Simulation summary

| formula | symmetry | case | functional | N(E) within ~0.4 eV of E$_F$ [states/eV per atom] |
|---|---|---|---|---|
| AgZr$_3$ | Pm$\bar{3}$n, cubic | palladium-for-silver substitution, dopant: Pd, 12.5% | rev-vdW-DF2 | 1.178 |